DFT results

According to HSE06 with spin-orbit coupling, LuPtN in F-43m has a bandgap calculated using HSE06 with SOC of 0.00 eV, an E_inv (HSE06, negative for inverted bands) of -3.73 eV and a HSE06 topological band gap of 0.00 eV.